PtNbGe (space group No. 189) | r²SCAN | volume per atom 16.1 Å³ per atom
ZnCs₂S₂ (space group No. 72) | HSE06 | theoretical E_g^dir 3.91 eV | theoretical band gap including spin-orbit coupling 3.80 eV
Zr(0001) [P6₃/mmc] on SiGe(110) [F4̄3m] | r2SCAN+rVV10 (remark: this method failed a lab check: work of separation) | work per unit area to separate the interface into two free surfaces 3.27 J/m^2
ScCsTe₂ (space group No. 166) | HSE06 | theoretical bandgap 1.53 eV
C8H16Br2S2Se (space group C2/c) | HSE06 | theoretical bandgap 3.11 eV
SnZnAg₂Ba (space group No. 44) | PBEsol | min. optical phonon freq. at Γ (imag. as negative) 51.10 cm^-1
Sc4SnC2Se (space group P-6m2) | optPBE-vdW | volume per atom 17.6 Å³ per atom
RhMoV₆ (space group No. 65) | r²SCAN | ratio of absorption cross-section to particle volume for a small sphere suspended in water at wavelengths of 400 to 700 nm 9.9 μm²/μm³ | ratio of absorption cross-section to particle volume for a small sphere suspended in water at wavelengths of 700 to 1350 nm 3.2 μm²/μm³
Ga7As2Sb5 (space group R3m) | PET-OMAD-S+D3(BJ) (machine-learned potential) | bulk modulus K 55 GPa
La9Sb16Br3 (space group P63/m) | r2SCAN+rVV10 | splitting of the top two valence bands 0.00 eV
AlGa₃Sc₅ (space group No. 193) | r²SCAN | ω_p 1.98 eV | root mean square (RMS) electron velocity on the Fermi surface 2.31 ×10⁵ m/s | resistivity–mean free path product (ρλ) 31.9 ×10⁻¹⁶ Ω m² | ω_p,min 1.71 eV | largest principal value of ω_p 2.43 eV | resistivity × MFP along the best axis 21.5 ×10⁻¹⁶ Ω m²
PaOCl₂ (space group No. 55) | r²SCAN | closest Pa–O contact distance 2.19 Å | closest Pa–Cl contact distance 2.76 Å | closest O–Cl contact distance 2.87 Å
Dy₂CoS₂O₁₄Te₂ (space group No. 2) | r2SCAN+U | shear elastic modulus 30.6 GPa | E-modulus 76.3 GPa | negative ratio of transverse to axial strain 0.25 | ρ 5.40 g/cc | modulus of hydrostatic compression 45.0 GPa | universal anisotropy 1.7
TbSF (space group No. 129), Br incorporated on the S sublattice (Br_S), in the growth that favours it most | r2SCAN with HSE06 band edges | ΔE_f(q = +1) with the Fermi energy at the VBM -1.95 eV | ΔE_f(q = 0) with the Fermi energy at the VBM 0.20 eV
Pb₃Sr₂O₈ (space group No. 12) | r2SCAN shifted to the HSE06 gap | long-wavelength index of refraction 2.03 | ε_inf 4.14 | index of refraction n for 589 nm light 2.13 | long-wavelength birefringence 0.058 | Δn at 589 nm 0.052 | E_onset (direct absorption, α = 1/μm) 2.83 eV
(010)-oriented BiSnNd₄ON surface (space group No. 31) | RPBE | RPBE ΔE_ads(*N) -0.60 eV
AlGa₂In₃As₆ (space group No. 6), neutral In-site vacancy (V_In) (site 1 of 3), 24-atom cell, from the pure elements | PET-OMAD-S (machine-learned potential) | formation energy 2.93 eV
PbGa₈ (space group No. 139), on the lattice of Al8Pb | r²SCAN | average nearest-neighbor distance 2.774 Å | average of the 12 shortest interatomic distances from the Ga site 2.925 Å
ThTe₂ (thorium ditelluride) (space group No. 90) | r2SCAN+rVV10 | formation energy -1.42 eV atom⁻¹
Bi3Te2Se (space group P-3m1) | r2SCAN+rVV10 | CIELAB lightness L* 83 | a* -2 | color parameter b* -5 | C*_ab 5
NiCo₅La₁₂ (space group No. 12) | r2SCAN+rVV10 | mean Bader basin volume V_Bader of La 32.7 Å^3 | mean Bader basin volume V_Bader of Co 24.6 Å^3 | mean Bader basin volume V_Bader of Ni 25.9 Å^3
Cm₂Rh₃Cu (space group No. 166) | r²SCAN | closest Rh–Cu contact distance 2.58 Å | closest curium–rhodium separation 2.98 Å
CrLaTeO₆ (space group No. 163) | r2SCAN+U | shear elastic modulus 60 GPa | E-modulus 158 GPa
CoSn4 (space group P3121) | r²SCAN | CIELAB lightness L* 85 | a* 0.00 | color parameter b* -1 | C*_ab 1